1. TiNi2BiO6 in P21: r2SCAN+U+rVV10 calculated least direct gap 1.96 eV
2. AcAmB12 in P4/mmm: DFT (r2SCAN) formation energy -0.6 eV per atom